Calculations on intermetallic RhAu2Al6 (I4/mmm) (temperature: melting, phases: both) with ab initio molecular dynamics (r2SCAN, at a learned potential's melting point) yield a solid-phase volume Vs at the calculated Tm (AIMD) of 18.38 Å³/atom.